First-principles data

| Crystal | Space group | Theory | Upper limit of the energy barrier to polarisation reversal [meV/atom] | Polar well depth ΔE per atom (upper bound) [meV/atom] | Ideal polarisation reversal field (upper limit) [MV/cm] | Nonpolar reference energy per atom above the polar state [meV/atom] |
|---|---|---|---|---|---|---|
| SrB₄O₇ (strontium tetraborate) | Pmn2₁, #31 | DFT-r2SCAN | 166 | 98.7 | 442 | 166 |